| formula | space group | theory | remark | result |
|---|---|---|---|---|
| platinum sulfide (Pt₃S₂) | Pmmm, #47 | r2SCAN+rVV10 | - | volume of the unit cell (80 atoms) 1415 Å³; volume per atom 17.69 Å³ |
| thallium titanium fluoride (Tl₂TiF₆) | P-3m1, #164 | SCAN | - | unit cell volume (Z = 1) 142.9 Å³ |
| MnS₆F₂ | C2/m, #12 | r2SCAN+D3(BJ) | not the ground state | cell volume 333.8 Å³; number of formula units Z 2; volume per atom 18.54 Å³ |
| IrB | P4/nmm | HSEsol | - | unit cell volume (4 atoms) 41.49 Å³ |
| molybdenum phosphide (MoP) | P6₃/mmc, #194 | PBEsol | - | unit cell volume (8 atoms) 112.9 Å³; volume per atom 14.11 Å³ |
| BeHF | C2/m, #12 | r2SCAN+rVV10 | - | cell volume V (24 atoms) 241.7 Å³ |
| HfZr2TiO8 | R-3m | PBEsol | - | unit cell volume (hexagonal axes) 372.3 Å³; number of formula units Z 3 |
| CaLa4As5 | Immm | r2SCAN+rVV10 | - | conventional cell volume (Z = 2) 580.2 Å³; volume per atom 29.01 Å³ |
| lead cadmium tin selenide (PbCdSn₂Se₄) | P2/m, #10 | PET-OMAD-S (machine-learned potential) | - | volume of the unit cell (8 atoms) 206.8 Å³; volume per atom 25.86 Å³ |
| strontium cobalt oxide (Sr₃Co₃O₈) | P-3, #147 | r2SCAN+U | - | unit cell volume 189.4 Å³; number of atoms in the cell 14 |
| mercury chromium oxide (Hg₂Cr₃O₈) | P4bm, #100 | PBE+U | - | conventional cell volume 596.2 Å³; number of formula units Z 2; volume per atom 22.93 Å³ |
| zirconium molybdenum sulfide (ZrMoS₄) | Cm, #8 | LDA | - | unit-cell volume (12 atoms) 218.4 Å³ |
| Ta-V-Pt compound TaV₃Pt₄ | Pmm2, #25 | PET-OMat-S (machine-learned potential) | - | volume of the unit cell 121.7 Å³; number of atoms in the cell 8 |
| Ni-Pd-Pt-Sn compound Ni₃PdPt₄Sn₄ | Cm, #8 | r2SCAN | - | volume of the unit cell 394.9 Å³; number of formula units Z 2 |
| TlYThTe4 | P2/m | r2SCAN+rVV10 | - | unit cell volume (14 atoms) 512.1 Å³ |
| Ti₃GeO₈ | Cm, #8 | GFN1-xTB (tight binding) | doubtful: it relaxed to a cell whose proportions differ from the given one's by over 8% | conventional cell volume 246.6 Å³; number of formula units Z 2; volume per atom 10.28 Å³ |
| MgPd2Ag | F-43m | r2SCAN | - | unit cell volume 255.6 Å³; number of formula units Z 4 |
| W-Co-Pt compound WCo₂Pt | P4/mmm, #123 | AM05 | - | cell volume V 49.89 Å³; number of atoms in the cell 4 |
| La₂TeSeH₂ | P-6m2, #187 | r2SCAN+rVV10 | - | unit-cell volume 127.3 Å³; number of formula units Z 1 |
| dysprosium scandium sulfide (Dy₃ScS₆) | R-3, #148 | r2SCAN | - | unit cell volume (hexagonal axes, Z = 3) 750.0 Å³; volume per atom 25.00 Å³ |
| T2-MgAl2C2 | P-3m1 | r2SCAN+rVV10 | - | unit cell volume 56.75 Å³; number of atoms in the cell 5 |
| W3PtS8 | P-6m2 | GFN1-xTB (tight binding) | - | cell volume (Z = 1) 202.6 Å³ |
| BaCaS2 | R-3m | r2SCAN+SOC | - | volume of the unit cell (hexagonal axes) 334.3 Å³; number of formula units Z 3 |
| Te₂P₂Se | C2/m, #12 | rVV10 | - | conventional cell volume 255.7 Å³; number of formula units Z 2 |